Crystal	Symmetry	Theory	Result
Ba$_{2}$Ag$_{4}$GeSb$_{3}$	No. 115	r2SCAN+rVV10	electrons per atom (filled shells, Ge 4p) 3.0; band centre from the Fermi level (filled shells, Ge 4p) -2.57 eV; electrons per atom (filled shells, Sb 5s) 1.7; band centre from the Fermi level (filled shells, Sb 5s) -9.36 eV; electrons per atom (filled shells, Sb 5p) 4.2; band centre from the Fermi level (filled shells, Sb 5p) -2.55 eV
BaTe$_{3}$O$_{7}$	No. 14	r2SCAN meta-GGA	electrons per atom (filled shells, Ba 5p) 6.0; band centre from the valence band top (filled shells, Ba 5p) -10.63 eV; electrons per atom (filled shells, Te 5s) 1.4; band centre from the valence band top (filled shells, Te 5s) -8.16 eV; electrons per atom (filled shells, Te 5p) 1.9; band centre from the valence band top (filled shells, Te 5p) -4.13 eV
MoMn$_{4}$Zn	No. 216	r2SCAN meta-GGA	electrons per atom (filled shells, Mo 4d) 5.6; band centre from the Fermi level (filled shells, Mo 4d) -2.49 eV; electrons per atom (filled shells, Mn 3d) 5.9; band centre from the Fermi level (filled shells, Mn 3d) -2.47 eV; electrons per atom (filled shells, Zn 3d) 9.9; band centre from the Fermi level (filled shells, Zn 3d) -7.35 eV
Ta$_{2}$CAs	No. 160	r2SCAN meta-GGA	electrons per atom (filled shells, Ta 5d) 4.0; band centre from the Fermi level (filled shells, Ta 5d) -4.30 eV; electrons per atom (filled shells, C 2p) 3.3; band centre from the Fermi level (filled shells, C 2p) -5.52 eV; electrons per atom (filled shells, As 4s) 1.5; band centre from the Fermi level (filled shells, As 4s) -12.53 eV
V$_{6}$CoGe	No. 200	r2SCAN meta-GGA	electrons per atom (filled shells, Ge 4p) 3.2; band centre from the Fermi level (filled shells, Ge 4p) -4.01 eV
Pd2ZrSn	P63/mmc	r2SCAN meta-GGA	electrons per atom (filled shells, Pd 4d) 9.2; band centre from the Fermi level (filled shells, Pd 4d) -3.74 eV; electrons per atom (filled shells, Zr 4d) 2.8; band centre from the Fermi level (filled shells, Zr 4d) -2.42 eV; electrons per atom (filled shells, Sn 5s) 1.3; band centre from the Fermi level (filled shells, Sn 5s) -8.21 eV
Ag$_{2}$BAsS$_{4}$	No. 31	r2SCAN meta-GGA	electrons per atom (filled shells, Ag 4d) 9.8; band centre from the valence band top (filled shells, Ag 4d) -3.31 eV; electrons per atom (filled shells, B 2p) 2.3; electrons per atom (filled shells, As 4s) 1.8; band centre from the valence band top (filled shells, As 4s) -10.75 eV; electrons per atom (filled shells, As 4p) 2.7
SnB2S4	Cccm	r2SCAN meta-GGA	electrons per atom (filled shells, Sn 5s) 1.9; band centre from the valence band top (filled shells, Sn 5s) -5.48 eV; electrons per atom (filled shells, Sn 5p) 1.5; electrons per atom (filled shells, B 2p) 2.3; electrons per atom (filled shells, S 3p) 4.4; band centre from the valence band top (filled shells, S 3p) -3.49 eV
K$_{3}$PtF$_{7}$	No. 127	r2SCAN meta-GGA	electrons per atom (filled shells, K 3p) 6.0; band centre from the valence band top (filled shells, K 3p) -10.72 eV; electrons per atom (filled shells, Pt 5d) 7.4; band centre from the valence band top (filled shells, Pt 5d) -3.24 eV; electrons per atom (filled shells, F 2p) 5.6; band centre from the valence band top (filled shells, F 2p) -2.89 eV
YZr$_{2}$Cu$_{4}$Ge$_{4}$	No. 71	r2SCAN meta-GGA	electrons per atom (filled shells, Ge 4s) 1.4; band centre from the Fermi level (filled shells, Ge 4s) -9.73 eV; electrons per atom (filled shells, Ge 4p) 3.3; band centre from the Fermi level (filled shells, Ge 4p) -3.77 eV
Pt$_{3}$Bi$_{4}$Te$_{2}$	No. 157	r2SCAN+rVV10	electrons per atom (filled shells, Pt 5d) 9.0; band centre from the Fermi level (filled shells, Pt 5d) -3.54 eV; electrons per atom (filled shells, Bi 6s) 1.9; band centre from the Fermi level (filled shells, Bi 6s) -10.87 eV; electrons per atom (filled shells, Bi 6p) 3.0; band centre from the Fermi level (filled shells, Bi 6p) -2.97 eV
V2Te2O9	P21/c	r2SCAN meta-GGA	electrons per atom (filled shells, O 2p) 4.8; band centre from the valence band top (filled shells, O 2p) -2.71 eV
Ca2MnInO5	P21	r2SCAN+U	electrons per atom (filled shells, O 2p) 5.2; band centre from the valence band top (filled shells, O 2p) -2.57 eV
MnCr$_{2}$TaO$_{8}$	No. 65	r2SCAN+U	electrons per atom (filled shells, O 2p) 4.9; band centre from the valence band top (filled shells, O 2p) -3.68 eV
Ni$_{3}$Sb$_{2}$Se$_{2}$	No. 12	r2SCAN meta-GGA	electrons per atom (filled shells, Se 4p) 4.5; band centre from the Fermi level (filled shells, Se 4p) -4.19 eV
PdGe$_{13}$Si$_{17}$P	No. 1	r2SCAN meta-GGA	electrons per atom (filled shells, Si 3p) 2.7; band centre from the Fermi level (filled shells, Si 3p) -4.09 eV; electrons per atom (filled shells, P 3p) 3.6; band centre from the Fermi level (filled shells, P 3p) -4.28 eV